[r²SCAN] PdBe5 [F-43m]: heat capacity at 50 K and constant volume = 6.6 J/(mol K), heat capacity at 100 K and constant volume = 27.0 J/(mol K), heat capacity at 200 K and constant volume = 73.2 J/(mol K), heat capacity at 298 K and constant volume = 102.0 J/(mol K), heat capacity at 600 K and constant volume = 134.4 J/(mol K), heat capacity at 1000 K and constant volume = 144.0 J/(mol K)
[r2SCAN+U+rVV10] C4H20MnN2O10S2 [P-1]: heat capacity at 50 K and constant volume = 82 J/(mol K), heat capacity at 100 K and constant volume = 179 J/(mol K), heat capacity at 200 K and constant volume = 300 J/(mol K), heat capacity at 298 K and constant volume = 398 J/(mol K), heat capacity at 600 K and constant volume = 608 J/(mol K), heat capacity at 1000 K and constant volume = 753 J/(mol K)
[r²SCAN] Ca2OsO6 [P42/mnm]: heat capacity at 50 K and constant volume = 29.7 J/(mol K), heat capacity at 100 K and constant volume = 73.8 J/(mol K), heat capacity at 200 K and constant volume = 135.9 J/(mol K), heat capacity at 298 K and constant volume = 170.1 J/(mol K), heat capacity at 600 K and constant volume = 207.0 J/(mol K), heat capacity at 1000 K and constant volume = 217.8 J/(mol K)
[r²SCAN] monoclinic zinc diphosphide (ZnP2): heat capacity at 50 K and constant volume = 12.6 J/(mol K), heat capacity at 100 K and constant volume = 31.2 J/(mol K), heat capacity at 200 K and constant volume = 54.3 J/(mol K), heat capacity at 298 K and constant volume = 63.9 J/(mol K), heat capacity at 600 K and constant volume = 71.7 J/(mol K), heat capacity at 1000 K and constant volume = 73.8 J/(mol K); vs experimental value: ZnP2 (phase not stated): heat capacity 73.2 J/(mol K) (298 K)